Au4Zn3Al (R-3m, No. 166) by r²SCAN -> E_form -0.24 eV per atom
C12H32CuF2N4O4 (P-1, No. 2) by r2SCAN+rVV10 -> effective electron mass m*e (∥ [011]) 17 m_0
CaAl4S7 (Pmn21, No. 31) by r²SCAN -> band center of the strongest IR absorption 448 cm⁻¹, integrated IR intensity (strongest peak) 699 km/mol, summed IR intensity ΣI_IR 5494 km/mol, maximum polar-mode LO frequency ωLO 544 cm⁻¹
Sc4SiSe2S (Fmmm, No. 69) by OFR2 -> calculated band gap Eg 0.00 eV
TiO2-B, +0.75% [001]/[010] shear strain by GGA-PBEsol -> softest optical mode frequency at q = 0 (negative if unstable) 120.0 cm⁻¹, mean clamped-ion dielectric constant 6.075, n_avg (long-wavelength limit, mean over directions) 2.465 [lab value: unstrained TiO2 (phase not stated): refractive index = 2.586; unstrained TiO2 (rutile, P42/mnm): electronic permittivity = 7.3 (square of refractive index)]
InGeS3 (P-31m, No. 162), electron carriers by r2SCAN+SOC -> Seebeck coefficient S at T = 300 K and doping concentration 1e+18 cm⁻³ -295 μV/K, Seebeck coefficient S at T = 300 K and doping concentration 1e+19 cm⁻³ -122 μV/K, Seebeck coefficient S at T = 300 K and doping concentration 1e+20 cm⁻³ -33 μV/K
BaMg2Bi2 (101) (I4/mmm, No. 139), outermost layer Bi, subsurface Mg, from the bulk band edges by r2SCAN+rVV10 -> E_vac − E_VBM 4.33 eV
CsCl-type RhIn, (110)-plane biaxial strain: +1.6% by SCAN -> DOS within ~0.2 eV of EF 0.526 states/eV per atom, ⟨vF⟩ 4.332 10⁵ m/s, energy relative to the unstrained structure 4.421 meV atom⁻¹, average in-plane normal stress (+ tensile, − compressive) 3.461 GPa
Cu2ZnSnTeSe3 (010) (P1, No. 1) by r2SCAN+rVV10 -> E_surf 0.54 J/m^2
TiZnSb2 (I-42d, No. 122) by r2SCANh -> calculated minimum direct band gap 1.47 eV, calculated band gap including spin-orbit coupling 1.01 eV, density 5.01 g cm⁻³, decomposition energy (negative if stable) 341 meV atom⁻¹
YSc2Te (Cmcm, No. 63) by r2SCAN+rVV10 -> elastic tensor component C11 109 GPa, elastic tensor component C12 40.3 GPa, elastic tensor component C13 50.0 GPa, elastic tensor component C22 129 GPa, elastic tensor component C23 40.9 GPa, elastic tensor component C33 111 GPa
Sc2Mn3Ir (C2/m) by r²SCAN -> net spin moment 0.39 μB per atom
C10H8Cl2N2OPb (C2, No. 5) by r2SCAN+rVV10 -> Vzz(O) 25.7 ×10²¹ V/m², EFG asymmetry parameter η at the O site 0.45, absolute value of the nuclear quadrupole coupling constant of oxygen 15.9 MHz, position of the highest-frequency peak in the oxygen NQR spectrum 4.60 MHz
BaSr3Ga (C2/m, No. 12) by r²SCAN -> net spin moment 0.00 μB per atom
Sc4GeSe3 (Cmmm) by r²SCAN -> first-neighbor distance r(Sc–Ge) 2.65 Å, first-neighbor distance r(Sc–Se) 2.74 Å
Zr4PdAg (Cmmm) by r²SCAN -> Vzz(Pd) -6.79 ×10²¹ V/m², EFG asymmetry parameter η at the Pd site 0.11, absolute value of the nuclear quadrupole coupling constant of palladium 108 MHz, position of the highest-frequency peak in the palladium NQR spectrum 32.4 MHz, Vzz(Ag) -6.25 ×10²¹ V/m², EFG asymmetry parameter η at the Ag site 0.13
Ca4CuAg3Co2O4S4 (C222, No. 21) by HSE -> calculated band gap Eg 0.00 eV
CrPd14Cu (P4/mmm, No. 123) by r²SCAN -> plasma frequency 4.72 eV, RMS Fermi velocity 3.03 ×10⁵ m/s, electrical resistivity times electron MFP 8.14 ×10⁻¹⁶ Ω m², minimum unscreened plasma frequency 4.30 eV, largest principal plasma frequency 4.92 eV, resistivity × MFP along the best axis 7.75 ×10⁻¹⁶ Ω m²
SnTe (P42/mmc, No. 131), in the PtTe lattice by rev-vdW-DF2 -> calculated band gap Eg 0.00 eV [lab value: unstrained SnTe (rock salt): band gap = 0.18 eV (300 K, direct)]
LiB(OH)4 (Pbca, No. 61) by r²SCAN -> energy above hull (E_hull) 0.0 meV atom⁻¹, energy of cohesion 4.51 eV per atom, density 1.87 g cm⁻³ [lab value: density = 1.79 g/cm³]
BaTiS3 (P21/m, No. 11) by r2SCAN+rVV10 -> VB1–VB2 splitting 0.19 eV
La3Pd2Ag3 (Cmcm, No. 63) by r²SCAN -> bare conduction-electron plasma energy Ep 2.81 eV, minimum unscreened plasma energy over polarizations 2.08 eV, energy of the lowest-lying plasmon 10.44 eV, Q_LSP (−ε′/ε″) at 633 nm 0.13, solar absorptance αs (opaque) 44 %, visible transmittance T_vis at a film thickness of 10 nm 34 %
Fe7Ni5 (P4/mmm, No. 123) by r²SCAN -> highest magnetic moment on any atom 3.02 μ_B, magnetization 1.99 T, spin polarization ratio at the Fermi energy (absolute value) 61 %, min(E_non-FM) − EFM 40 meV per magnetic atom
Tl2Ca11Ge17O48 (P1, No. 1) by HSE -> volume 11.8 Å³ per atom